DFT results

TiLuO3 in No. 156, external pressure of 5 GPa / DFT-r2SCAN / N(E) within ~0.2 eV of EF: 0.374 states/eV per atom / spin polarization around the Fermi energy: 100 % / highest spin moment of any atom: 0.910 μ_B
WNbMo2 in P2/m, on the lattice of TaNbMo2 / revPBE / N(E) within ~0.2 eV of EF: 0.462 states/eV per atom / Fermi velocity averaged over the Fermi surface: 7.228 10⁵ m/s
A15 V3Pt / DFT-PBE / N(E) within ~0.2 eV of EF: 1.346 states/eV per atom
hcp Re in P63/mmc, +1.2% biaxial strain in the (0001) plane / revPBE / N(E) within ~0.2 eV of EF: 0.847 states/eV per atom
NbCu2Al in No. 225 / DFT-r2SCAN / N(E) within ~0.2 eV of EF: 0.659 states/eV per atom / Fermi velocity averaged over the Fermi surface: 3.213 10⁵ m/s
Nb4Al2CN in No. 164 / WC / N(E) within ~0.2 eV of EF: 0.400 states/eV per atom
Ta3W3Al2 in R32 / DFT-r2SCAN / N(E) within ~0.2 eV of EF: 0.808 states/eV per atom / VRH shear modulus G: 93.40 GPa / VRH Young's modulus: 245.5 GPa / C11: 344.5 GPa / C12: 145.3 GPa / C13: 165.4 GPa
TiB in No. 62 / DFT-PBE / N(E) within ~0.2 eV of EF: 0.496 states/eV per atom